DFT-r2SCAN predicts that Zn2Au4MgBa (space group R-3m, No. 166) has an unscreened intraband plasma energy of 5.18 eV, a smallest principal value of unscreened ħω_p of 3.10 eV, a LSPR quality factor −ε′/ε″ (λ = 633 nm) of 1.2, an opaque-surface solar absorptance α_sol of 27 %, a daylight transmittance of a 10 nm film of 35 % and a hyperbolic spectral bandwidth Δ(ħω) of 0.00 eV.
DFT-r2SCAN gives LiNi3 (space group Pm-3m) a net magnetization of 0.4 μ_B/atom.
DFT-r2SCAN predicts that Au6SiBi2 (space group Fm-3m, No. 225) has a C_abs/V of a small sphere in water (400–700 nm) of 14 μm²/μm³ and a C_abs/V of a small sphere in water (700–1350 nm) of 4.4 μm²/μm³.
r2SCAN+U predicts that CrInCl3 (space group Pm-3m, No. 221) has a net magnetization of 0.8 μ_B/atom.
DFT-HSE06 gives a SnZr4PN2(11-20) slab (space group P-6m2, No. 187) (film 8.3 angstroms in thickness) a work function φ of 3.3 eV.
DFT-r2SCAN gives Sn4LiCs3 (space group Cmcm, No. 63) an E_above_hull of 0.0 meV per atom, a cohesive energy Ec of 2.50 eV/atom, a density of 4.40 g/cm³ and a formation enthalpy with spin-orbit coupling of -0.421 eV/atom.
DFT-r2SCAN predicts that PdFeNb2 (space group P4/mmm, No. 123) has a color coordinate L* of 80, a color coordinate a* of 1, a b* (CIELAB color) of 1 and a metric chroma C*ab of 1.
DFT-r2SCAN predicts that Sc8CoAg2 (space group C2/m) has an unscreened plasma frequency of 1.34 eV, an rms Fermi velocity ⟨v_F²⟩^(1/2) of 1.56 ×10⁵ m/s, a bulk resistivity × electron mean free path of 47.5 ×10⁻¹⁶ Ω m², a minimum unscreened plasma frequency of 1.13 eV, a maximum plasma frequency of 1.44 eV and a figure of merit ρλ along the optimal transport axis of 41.7 ×10⁻¹⁶ Ω m².
DFT-r2SCAN predicts that AlMg3Pd4 (space group I4/mmm, No. 139) has a ρ(300 K) of 6 uOhm cm.
DFT-r2SCAN predicts that Al3InPt2Sc2 (space group Cm, No. 8) has a N(EF) with SOC of 0.39 per eV per atom.
r2SCAN+rVV10 gives a BiCa6S2ClF10(107) slab (space group I4mm, No. 107) a surface formation energy of 0.7 J m-2.
r2SCAN+rVV10 gives CuSc5Te8 (space group F-43m) an average phonon frequency of the Cu atoms of 113 1/cm, an average phonon frequency of the Sc atoms of 189 1/cm and an average phonon frequency of the Te atoms of 100 1/cm.
HSE06 + spin-orbit coupling predicts that negative charge carriers (e⁻) in VK3O3S (space group P2_1/m, No. 11) (remark: The electrons are so heavy that they may hop rather than move in bands, which the calculation assumes) has a thermopower S with 1e+18 carriers/cm³ at 600 K of -794 uV/K, a thermopower S with 1e+19 carriers/cm³ at 600 K of -595 uV/K, a thermopower S with 1e+20 carriers/cm³ at 600 K of -397 uV/K and a thermopower S with 1e+21 carriers/cm³ at 600 K of -198 uV/K.
PBE0 gives the N_O-V_Al associate in rhombohedral AlLaO3 (space group R-3c, No. 167) (remark: the host may rearrange around v_Al(-1)) an E_bind (isolated defects minus complex) for (N_O–V_Al)^{+2} formed from N_O^{+3} + V_Al^{-1} of 5.89 eV.
DFT-r2SCAN gives CsBS3O11 (space group P2_1/c, No. 14) a formation energy of -1.6 eV/atom.
DFT-r2SCAN predicts that PdPt3Cu2 (space group P-3m1) has a bulk modulus K of 221 GPa.